DFT results

derived from HSE06, and from the study of self-trapping (r2SCAN, with the carrier's self-interaction removed), with any spin-orbit correction predicts that Li<sub>4</sub>TiO<sub>4</sub> (#63) has a theoretical conduction band minimum relative to the small hole polaron level, with any spin-orbit correction to E<sub>g</sub> of 4.75 eV.
derived from HSE06, and from the study of self-trapping (r2SCAN+rVV10, with the carrier's self-interaction removed), with any spin-orbit correction gives layered monoclinic GeS<sub>2</sub> a theoretical conduction band minimum relative to the small hole polaron level, with any spin-orbit correction to E<sub>g</sub> of 3.07 eV.
derived from HSE06, and from the study of self-trapping (r2SCAN, with the carrier's self-interaction removed), with any spin-orbit correction gives Cs(H<sub>2</sub>S)(SeH) (#8) a theoretical conduction band minimum relative to the small hole polaron level, with any spin-orbit correction to E<sub>g</sub> of 1.53 eV.
derived from HSE06, and from the study of self-trapping (r2SCAN+rVV10, with the carrier's self-interaction removed), with any spin-orbit correction gives TlSbF6 (R-3) a theoretical conduction band minimum relative to the small hole polaron level, with any spin-orbit correction to E<sub>g</sub> of 2.87 eV.